When Rb4BiPu3Se8 (R-3m) is calculated with r²SCAN+rVV10, the μ_0M_s is 0.34 T.